{"compound": "substitutional Zn on the Ga or In site at the In0.25Ga0.75N/GaN(0001) heterointerface", "system": "incorporated dose: 2.85x10^14 at/cm2", "method": "HSE06", "bulk-to-interface segregation energy ΔE_seg (GaN bulk reference) [eV]": -0.13, "bulk-to-interface segregation energy ΔE_seg (In0.25Ga0.75N bulk reference) [eV]": 0.03, "ΔE for solute transfer (bulk GaN → bulk In0.25Ga0.75N) [eV]": -0.15, "change in band lineup (In0.25Ga0.75N minus GaN) [eV]": 0.15}